Simulation summary

We ran r²SCAN on Fe4Ga (I4/m, no. 87) and found that its average interband ε₂ between 800 and 2500 nm is 25.